Computed values

AuTl [Pnma]
functional: OFR2
volume of the conventional unit cell: 185.6 Å³
number of formula units Z: 4

Ba2Ag2WTe5 [P-3]
functional: DFT-r2SCAN
volume of the conventional unit cell: 1973 Å³
number of atoms in the cell: 60
volume per atom: 32.89 Å³

Sr2NH [Fd-3m]
functional: SevenNet-l3i5+D3(BJ) (machine-learned potential)
volume of the conventional unit cell: 1228 Å³
number of formula units Z: 16
volume per atom: 19.19 Å³

Ti2WN2 [P4/nmm]
functional: DFT-r2SCAN
volume of the conventional unit cell (Z = 2): 109.1 Å³

SrCuOF [P4/nmm]
functional: SevenNet-0 (machine-learned potential)
volume of the conventional unit cell: 113.1 Å³
number of formula units Z: 2

Cs2TiP4O13 [P-1]
functional: DFT-HSE06
volume of the conventional unit cell: 659.6 Å³
number of formula units Z: 2

ScRuRhIn [Pmmm]
functional: DFT-r2SCAN
volume of the conventional unit cell (Z = 1): 65.16 Å³
volume per atom: 16.29 Å³

AgCuHgGeS4 [I-4]
functional: DFT-r2SCAN
volume of the conventional unit cell (Z = 2): 342.7 Å³

L21 Ni2TiIn
functional: DFT (LDA)
volume of the conventional unit cell: 212.8 Å³
number of atoms in the cell: 16

SrMg2As2 [I4/mmm]
functional: HSEsol
volume of the conventional unit cell: 237.7 Å³
number of atoms in the cell: 10

Mo4Ru5Ag [C2/m]
functional: DFT-PBEsol
volume of the conventional unit cell (20 atoms): 288.1 Å³

Mg2HgSeS2 [Cmc2_1]
functional: r2SCAN+rVV10
volume of the conventional unit cell (24 atoms): 589.0 Å³

YPd2Sb2 [P4/nmm]
functional: DFT-PBE
volume of the conventional unit cell: 225.6 Å³
number of atoms in the cell: 10

trigonal Ti2C [R-3m]
functional: DFT-r2SCAN
volume of the conventional unit cell (hexagonal axes, Z = 3): 118.7 Å³

B2 TiFe
functional: PET-OMat-S (machine-learned potential)
volume of the conventional unit cell: 25.77 Å³
number of formula units Z: 1

TlTeS [P1]
functional: DFT-r2SCAN
volume of the conventional unit cell: 191.5 Å³
number of formula units Z: 2

Sc4GaGeC2 [P-6m2]
functional: MACE-MPA-0 (machine-learned potential)
volume of the conventional unit cell: 135.1 Å³
number of atoms in the cell: 8
volume per atom: 16.89 Å³

LaBeSbO5 [C2/c]
functional: DFT-r2SCAN
volume of the conventional unit cell (Z = 4): 388.8 Å³
volume per atom: 12.15 Å³

Na2SrSnCl6 [R3]
functional: DFT-r2SCAN
volume of the conventional unit cell (hexagonal axes, 30 atoms): 846.9 Å³

vacancy-ordered double perovskite Rb2TeBr6 [Fm-3m]
functional: DFT-PBE
volume of the conventional unit cell: 1367 Å³
number of atoms in the cell: 36

Hf3CoPt2Sn3 [Imm2]
functional: DFT-r2SCAN
volume of the conventional unit cell (Z = 2): 369.4 Å³
volume per atom: 20.52 Å³

Ru2CoNiAl4 [Cmmm]
functional: DFT-PBEsol
volume of the conventional unit cell: 198.1 Å³
number of atoms in the cell: 16
volume per atom: 12.38 Å³

Ga4AlAsSb4 [Cm]
functional: DFT-r2SCAN
volume of the conventional unit cell: 552.9 Å³
number of formula units Z: 2
volume per atom: 27.65 Å³

Y2IrSn [P4/mmm]
functional: DFT-r2SCAN
volume of the conventional unit cell (Z = 1): 93.52 Å³